Simulation summary

DFT-PBEsol run on TaNbW2 (Pm, No. 6) finished: volume of the unit cell (4 atoms) = 65.91 Å³
rev-vdW-DF2 run on Ge4Se3S (Cmc2_1, No. 36) finished: volume of the unit cell = 732.1 Å³, number of formula units Z = 4
DFT-r2SCAN run on TiInB (P-6m2, No. 187) finished: volume of the unit cell (12 atoms) = 180.7 Å³, volume per atom = 15.06 Å³
DFT-r2SCAN run on V4Al3 (I4/mmm, No. 139) finished: volume of the unit cell = 198.7 Å³, number of formula units Z = 2, volume per atom = 14.19 Å³
DFT-r2SCAN run on Pd2Au13 (P-1, No. 2) finished: volume of the unit cell = 257.2 Å³, number of formula units Z = 1
r2SCAN+rVV10 run on SrTaO3 (R-3m, No. 166) finished: volume of the unit cell (hexagonal axes) = 195.1 Å³, number of atoms in the cell = 15, volume per atom = 13.00 Å³
MS1 run on BaZrS3 (R-3c, No. 167) finished: volume of the unit cell (hexagonal axes) = 763.0 Å³, number of formula units Z = 6, volume per atom = 25.43 Å³
HSE06+D3(BJ) run on Y2GeBr2 (C2/m) finished: volume of the unit cell (10 atoms) = 277.0 Å³
DFT-r2SCAN run on MgSnVO3F3 (P2_1/c, No. 14) finished: volume of the unit cell (Z = 4) = 409.0 Å³
SevenNet-0 (machine-learned potential) run on Co8Pd3 (C2/m, No. 12) finished: volume of the unit cell (Z = 2) = 270.9 Å³
r2SCAN+U run on Sr6MnO8 (Fm-3m, No. 225) finished: volume of the unit cell = 999.0 Å³, number of atoms in the cell = 60
DFT-PBEsol run on FeAuNi2 (Pmma) finished: volume of the unit cell (8 atoms) = 99.58 Å³, volume per atom = 12.45 Å³
MACE-MPA-0 (machine-learned potential) run on BaSr2Ag12 (Fmmm, No. 69) finished: volume of the unit cell = 1491 Å³, number of formula units Z = 4
SevenNet-l3i5 (machine-learned potential) run on YMn2Si2 (Fmmm, No. 69) finished: volume of the unit cell (20 atoms) = 314.3 Å³
r2SCAN+rVV10 run on LaNi2SbN (Cmcm) finished: volume of the unit cell (Z = 4) = 322.1 Å³, volume per atom = 16.10 Å³
vdW-DF2 run on SrBi2Nb2O9 (Cmc2_1, No. 36) finished: volume of the unit cell (Z = 4) = 842.2 Å³, volume per atom = 15.04 Å³
DFT-PBE run on CsCl-type RuGa finished: volume of the unit cell (Z = 1) = 27.79 Å³
PET-MAD-S 1.6 (machine-learned potential) run on Be2TeSe (P-4m2, No. 115) finished: volume of the unit cell = 79.35 Å³, number of atoms in the cell = 4, volume per atom = 19.84 Å³
r2SCAN+rVV10 run on Cs2NbSeBr5 (I4mm) finished: volume of the unit cell = 606.1 Å³, number of formula units Z = 2
DFT-PBEsol run on Hf8N5 (P-4m2) finished: volume of the unit cell = 181.0 Å³, number of atoms in the cell = 13
DFT-r2SCAN run on Tb4Zr2N5 (P3m1, No. 156) finished: volume of the unit cell (11 atoms) = 167.9 Å³
DFT-HSE06 run on rhombohedral perovskite BiAlO3 finished: volume of the unit cell (hexagonal axes) = 333.3 Å³, number of formula units Z = 6
DFT-r2SCAN run on ZrTiC (C2/m, No. 12) finished: volume of the unit cell = 182.9 Å³, number of atoms in the cell = 12
DFT-PBEsol run on TiNb2Ge2 (P4/mbm, No. 127) finished: volume of the unit cell (Z = 2) = 160.8 Å³
DFT-r2SCAN run on K3BAs2 (C2/c, No. 15) finished: volume of the unit cell (24 atoms) = 745.5 Å³, volume per atom = 31.06 Å³
DFT-PBEsol run on Ga3PO7 (R3m, No. 160) finished: volume of the unit cell (hexagonal axes) = 366.8 Å³, number of formula units Z = 3, volume per atom = 11.12 Å³
DFT-HSE06 run on SrCdIn (C2/m, No. 12) finished: volume of the unit cell = 356.8 Å³, number of formula units Z = 4, volume per atom = 29.73 Å³
r2SCAN+rVV10 run on Hg4BeSe4Te (Imm2, No. 44) finished: volume of the unit cell = 549.2 Å³, number of formula units Z = 2
MS1 run on SrCu2 (I4_1/amd, No. 141) finished: volume of the unit cell = 265.1 Å³, number of atoms in the cell = 12
PET-MAD-S 1.6 (machine-learned potential) run on Sc3GaN4 (C2/m) finished: volume of the unit cell = 174.1 Å³, number of atoms in the cell = 16
DFT-HSE06 run on Ba4Te3Se (Pm-3m, No. 221) finished: volume of the unit cell (8 atoms) = 336.2 Å³
r2SCAN+SOC run on Ti2TaSi6 (C222) finished: volume of the unit cell = 254.0 Å³, number of formula units Z = 2